Calculated properties

Formula & Space group & Method & Result \\
\hline
La3Y2Se6 & R-3m, No. 166 & r2SCAN+rVV10 & field gradient Vzz (Y) 4.13 ×10²¹ V/m²; field gradient's asymmetry (Y) 0.00 \\
TaPd2Au2 & C2/m, No. 12 & r²SCAN & field gradient Vzz (Ta) 8.33 ×10²¹ V/m²; field gradient's asymmetry (Ta) 0.85; quadrupole coupling size (Ta) 639 MHz; highest NQR line (Ta) 126 MHz; field gradient Vzz (Pd) -4.29 ×10²¹ V/m²; field gradient's asymmetry (Pd) 0.29 \\
ZrAg2Zn3 & P4/mmm, No. 123 & r²SCAN & field gradient Vzz (Zr) 3.71 ×10²¹ V/m²; field gradient's asymmetry (Zr) 0.00; quadrupole coupling size (Zr) 15.8 MHz; highest NQR line (Zr) 4.73 MHz; field gradient Vzz (Ag) -0.49 ×10²¹ V/m²; field gradient's asymmetry (Ag) 0.00 \\
CaPt2Al & Pmmn, No. 59 & r²SCAN & field gradient Vzz (Ca) -2.78 ×10²¹ V/m²; field gradient's asymmetry (Ca) 0.57; quadrupole coupling size (Ca) 2.75 MHz; highest NQR line (Ca) 0.568 MHz; field gradient Vzz (Al) 3.04 ×10²¹ V/m²; field gradient's asymmetry (Al) 0.24 \\
Ti5SiB2 & I4/mcm, No. 140 & r²SCAN & field gradient Vzz (Si) 1.29 ×10²¹ V/m²; field gradient's asymmetry (Si) 0.00; field gradient Vzz (B) 0.34 ×10²¹ V/m²; field gradient's asymmetry (B) 0.44; quadrupole coupling size (B) 0.330 MHz; highest NQR line (B) 0.171 MHz \\
Sc3Pd4Ag & R-3m, No. 166 & r²SCAN & field gradient Vzz (Ag) -0.87 ×10²¹ V/m²; field gradient's asymmetry (Ag) 0.00 \\
CsMgRhF6 & Imma, No. 74 & r²SCAN & field gradient Vzz (Cs) 1.05 ×10²¹ V/m²; field gradient's asymmetry (Cs) 0.44; quadrupole coupling size (Cs) 0.087 MHz; highest NQR line (Cs) 0.018 MHz; field gradient Vzz (Mg) -1.50 ×10²¹ V/m²; field gradient's asymmetry (Mg) 0.06 \\
SrPd(SO4)2 & R-3, No. 148 & r²SCAN & field gradient Vzz (Sr) -0.37 ×10²¹ V/m²; field gradient's asymmetry (Sr) 0.01; quadrupole coupling size (Sr) 2.75 MHz; highest NQR line (Sr) 0.459 MHz; field gradient Vzz (S) -0.26 ×10²¹ V/m²; field gradient's asymmetry (S) 0.11 \\
Sr3Ni3Zn & Cmcm, No. 63 & r²SCAN & field gradient Vzz (Zn) -6.97 ×10²¹ V/m²; field gradient's asymmetry (Zn) 0.70; quadrupole coupling size (Zn) 20.6 MHz; highest NQR line (Zn) 5.72 MHz \\
BaBe2(BO3)2 & Fddd, No. 70 & r²SCAN & field gradient Vzz (Ba) 7.21 ×10²¹ V/m²; field gradient's asymmetry (Ba) 0.65; quadrupole coupling size (Ba) 41.2 MHz; highest NQR line (Ba) 22.0 MHz; field gradient Vzz (Be) 0.25 ×10²¹ V/m²; field gradient's asymmetry (Be) 0.62 \\
Sr5Ge5Si2 & C2/m, No. 12 & r²SCAN & field gradient Vzz (Si) -2.12 ×10²¹ V/m²; field gradient's asymmetry (Si) 0.19 \\
ZrV4Mo5 & P4/mmm, No. 123 & r²SCAN & field gradient Vzz (Zr) -3.75 ×10²¹ V/m²; field gradient's asymmetry (Zr) 0.00; quadrupole coupling size (Zr) 16.0 MHz; highest NQR line (Zr) 4.79 MHz \\
C12H12CoN8 & P21/c, No. 14 & r2SCAN+rVV10 & field gradient Vzz (Co) 10.4 ×10²¹ V/m²; field gradient's asymmetry (Co) 0.57; quadrupole coupling size (Co) 106 MHz; highest NQR line (Co) 21.9 MHz \\
BaMgTe2 & Pnma & r2SCAN+rVV10 & field gradient Vzz (Ba) 3.44 ×10²¹ V/m²; field gradient's asymmetry (Ba) 0.88; quadrupole coupling size (Ba) 19.6 MHz; highest NQR line (Ba) 11.0 MHz; field gradient Vzz (Mg) 1.09 ×10²¹ V/m²; field gradient's asymmetry (Mg) 0.81 \\
CsK2In3Br6 & C2/m & r2SCAN+rVV10 & field gradient Vzz (Cs) 4.98 ×10²¹ V/m²; field gradient's asymmetry (Cs) 0.13; quadrupole coupling size (Cs) 0.413 MHz; highest NQR line (Cs) 0.088 MHz; field gradient Vzz (K) -0.53 ×10²¹ V/m²; field gradient's asymmetry (K) 0.59 \\
Zr2Pt3Au3 & R32 & r²SCAN & field gradient Vzz (Zr) 4.16 ×10²¹ V/m²; field gradient's asymmetry (Zr) 0.00; quadrupole coupling size (Zr) 17.7 MHz; highest NQR line (Zr) 5.31 MHz \\